{"formula": "trigonal BiAlRhO6", "sg": "P-31c", "xc": "r2SCAN", "remark": "may be too low, without LO-TO splitting", "highest phonon frequency [cm-1]": 656}